Compound & Symmetry & Functional & Result \\
\hline
In₄Al₂AsSb₅ & P3m1, #156 & LDA & volume of the conventional unit cell 370.6 Å³; number of atoms in the cell 12; volume per atom 30.88 Å³ \\
AgAu₅Ga & P4/mmm, #123 & r²SCAN & volume of the conventional unit cell 126.1 Å³; number of formula units Z 1 \\
Np₄Se₇S₃ & Pm, #6 & r²SCAN+rVV10 & volume of the conventional unit cell 310.4 Å³; number of atoms in the cell 14; volume per atom 22.17 Å³ \\
BaHF & F-43m & PBEsol & volume of the conventional unit cell (12 atoms) 237.1 Å³ \\
ferroelectric LiTaO₃ & - & PW91 & volume of the conventional unit cell (hexagonal axes, Z = 6) 326.1 Å³ \\
Sc₈C₃O & R3̄m, #166 & r²SCAN & volume of the conventional unit cell (hexagonal axes) 610.9 Å³; number of formula units Z 3; volume per atom 16.97 Å³ \\
LiBiCl₂Br₂ & Cmmm, #65 & MACE-MPA-0+D3(BJ) (machine-learned potential) & volume of the conventional unit cell (Z = 2) 338.1 Å³; volume per atom 28.18 Å³ \\
SiO₂ & P6₂22, #180 & r²SCAN & volume of the conventional unit cell 122.8 Å³; number of formula units Z 3; volume per atom 13.65 Å³ \\